orthorhombic ScGa2AlN4 (scandium gallium aluminum nitride) in Cmm2 by GGA-PBE -> volume of the unit cell 478.1 Å³, number of atoms in the cell 48
cubic intermetallic TiIn6 in Fm-3m by GGA-PBEsol -> unit-cell volume 662.1 Å³, number of formula units Z 4, volume per atom 23.65 Å³
Mg4RhAg in P4/mmm by GGA-PBEsol -> unit cell volume (Z = 1) 106.6 Å³
tetragonal Zr2CuSb3 (zirconium copper antimonide) in P-4m2 by r2SCAN+rVV10 -> unit cell volume 131.5 Å³, number of atoms in the cell 6
Ni3Pt5Si4 in I-42m by r2SCAN meta-GGA -> unit cell volume 342.5 Å³, number of atoms in the cell 24
RbKLi2Te2 in P4mm by r2SCAN meta-GGA -> cell volume V (6 atoms) 188.4 Å³
trigonal Cm2O2S in P-3m1 by r2SCAN meta-GGA -> conventional cell volume 89.50 Å³, number of atoms in the cell 5
rhombohedral AlGa4PSb4 in R3m by HSE06 hybrid DFT -> volume of the unit cell (hexagonal axes) 818.0 Å³, number of atoms in the cell 30
Ti4Rh4Sb3As in P-43m by GGA-PBEsol -> cell volume V 217.5 Å³, number of formula units Z 1, volume per atom 18.13 Å³
rhombohedral intermetallic CaNi2Rh in R-3m by GGA-PBE -> unit cell volume (hexagonal axes, Z = 9) 560.5 Å³, volume per atom 15.57 Å³
cubic intermetallic NbMnIrAl in F-43m by HSE06 hybrid DFT -> cell volume 223.9 Å³, number of formula units Z 4
MoRu8 in I4/mmm by PET-MAD-S 1.6 (machine-learned potential) -> cell volume V 248.6 Å³, number of atoms in the cell 18